Calculated properties

According to DFT (r2SCAN), Ra3Ga3NbSi2O14 (P1) has a unit cell volume of 342.0 Å³ and a number of formula units Z of 1.

At the DFT-PBEsol level, Zn$_2$STe (#156) shows a unit cell volume of 187.4 Å³, a number of formula units Z of 2 and a volume per atom of 23.43 Å³.

According to r2SCAN+D3, Cu4O3 (I41/amd) has a unit cell volume of 326.5 Å³ and a number of formula units Z of 4.

At the SevenNet-0 (machine-learned potential) level, NdSF (#67) shows a unit cell volume (12 atoms) of 218.5 Å³.

At the PET-OMAD-S (machine-learned potential) level, ZrScP$_2$ (#166) shows a unit cell volume (hexagonal axes) of 214.9 Å³, a number of atoms in the cell of 12 and a volume per atom of 17.91 Å³.

At the r2SCAN+rVV10 level, Mg$_2$Ca$_2$As$_2$O (#139) shows a unit cell volume (14 atoms) of 262.9 Å³ and a volume per atom of 18.78 Å³.

According to DFT (r2SCAN), V$_2$AlS$_4$ (#109) has a unit cell volume (28 atoms) of 507.4 Å³ and a volume per atom of 18.12 Å³.

At the DFT (r2SCAN) level, GaNi$_4$Sc$_5$ (#123) shows a unit cell volume of 162.3 Å³ and a number of atoms in the cell of 10.

According to LAK, RuSi$_2$ (#225) has a unit cell volume (12 atoms) of 182.3 Å³.

According to EAM (force field), CoCuPd8 (Cmmm) has a unit cell volume (20 atoms) of 283.3 Å³.

At the r2SCAN+rVV10 level, BiAsS$_3$ (#62) shows a unit cell volume of 495.6 Å³ and a number of formula units Z of 4.

At the PET-MAD-S 1.6 (machine-learned potential) level, Al6PAs2Sb3 (Pm) shows a unit cell volume of 307.7 Å³ and a number of formula units Z of 1.